Simulation summary

Crystal, Symmetry, Case, Method, Remark, Total magnetic moment per atom [μB per atom]
PdSiTeO6, P312, -, r²SCAN, -, 0.0
Fe4Pd5, P63/mcm, -, r²SCAN, -, 1.6
full-Heusler TiMn2Ge, Fm-3m, "(110) surface, 4.1 Å film", r²SCAN, doubtful, 1.0
Cu5NiCl12, C2/m, -, r2SCAN+U+rVV10, -, 0.0
Ti3Cu7, C2/m, on the lattice of Ti3Al7, r²SCAN, -, 0.4
C20H24CoN14O4, P-1, -, r2SCAN+rVV10, -, 0.0
MgIrBr6, C2, -, r²SCAN, -, 0.1
Ca8Cr3N8, C2/m, -, r²SCAN, -, 0.0
SrCoPd, P2_1/m, -, r²SCAN, the magnetic order is undecided, 0.6
MgBeSiO(BO3)2, R3, -, r²SCAN, -, 0.0
CuUI6, C2, -, r2SCAN+rVV10, -, 0.0
NiAu4S3, C2, -, r2SCAN+rVV10, -, 0.0
Ba7AgGa5Se15, P31c, -, r2SCAN+rVV10, -, 0.0
Ag2FeF6, C2/m, -, r2SCAN+U, -, 0.4
alpha-Sr2VO4, I4/mmm, -, r²SCAN, -, 0.1
V2Cr3Ru, R-3m, -, r2SCAN+SOC, -, 0.3
SrVTeO6, P312, -, r²SCAN, -, 0.0
AgCuHgGeTe4, I-4, -, r2SCANh, -, 0.0
Ni2FeSbO6, R3, -, r²SCAN, -, 0.0
LaSc3InN5, Cm, -, r²SCAN, -, 0.0
CsK2ZrCl8, P2/m, -, r2SCAN+rVV10, -, 0.0
Bi2TeSe6, P2_1, -, r2SCAN+rVV10, -, 0.0
Mg5NiCu4, P4/mmm, -, r²SCAN, -, 0.0
FeRhCu, P4/nmm, -, r²SCAN, -, 1.3